Calculated properties

CsRbGeI4 (space group I4mm) / r2SCAN+rVV10 / hole effective mass mh* in the (001) plane 0.087 m0
LaY2Cu4Ge4 (space group Immm) / r2SCAN meta-GGA / CIELAB lightness L* 74 / CIE 1976 a* coordinate -1 / b* coordinate in CIELAB colour space -2 / chroma C* 2
K3AgCo2Cl8 (space group P-3m1) / r2SCAN+U+rVV10 / NN Co–Cl separation 2.21 Å / NN Ag–Cl separation 2.67 Å / NN K–Cl separation 2.95 Å
gallium telluride (space group R3m), CB electrons / r2SCAN + SOC (remark: The undoped crystal's own electrons and holes change the coefficient by 10 μV/K or more up to 10¹⁸ per cm³ at 600 K and up to 10¹⁹ at 900 K, and the second set's often at heavier doping and lower temperature too. Those values hang on the gap, and on giving electrons and holes the same relaxation time. r2SCAN usually makes a gap too narrow. HSE06 gives these bands a gap of 0.87 eV) / Seebeck coefficient S at T = 900 K and doping concentration 1e+18 cm⁻³ -196 μV/K / Seebeck coefficient S at T = 900 K and doping concentration 1e+19 cm⁻³ -371 μV/K / Seebeck coefficient S at T = 900 K and doping concentration 1e+20 cm⁻³ -206 μV/K / Seebeck coefficient S at T = 900 K and doping concentration 1e+21 cm⁻³ -83 μV/K
Sr3O2F (space group Cmcm) / r2SCAN meta-GGA / mean Bader charge on strontium atoms 1.35 e / mean Bader charge on oxygen atoms -1.57 e / mean Bader charge on fluorine atoms -0.91 e
CaCu2O4 (space group I4_1/a), gap: HSE06, wavelength: 365, period: 100, width: 30, height: 150 / r2SCAN with the gap of HSE06, with independent particles / thin-film refractive index (n) at λ = 365 nm 3.38 / optical constant k of the film at 365 nm 0.91
CaSO4 (space group P6422) / r2SCAN meta-GGA / electron polaron coupling constant α 3.31 / electron polaron binding energy Ep 202 meV / polaronic electron mass 1.3 m0 / Frohlich coupling strength for holes 8.14 / average LO phonon energy 58 meV
BaAg2S2 (space group Pnma) / r2SCAN meta-GGA / splitting of the top two valence bands 0.15 eV